Computed values

| compound | symmetry | system | theory | theoretical photodiode Eg [eV] |
|---|---|---|---|---|
| PbZrO4 | P2/c | wavelength: 248, thickness: 2000, diameter: 50, bias: 3, gap: HSE06, bands: semilocal | HSE06, with r2SCAN's spin-orbit correction | 3.31 |